Simulation summary

AgCuInGaTe4 (I-4)
functional: r2SCAN+rVV10
mean Bader effective charge QB of Ag: 0.12 e
mean Bader effective charge QB of Cu: 0.22 e
mean Bader effective charge QB of In: 0.81 e
mean Bader effective charge QB of Ga: 0.69 e
mean Bader effective charge QB of Te: -0.46 e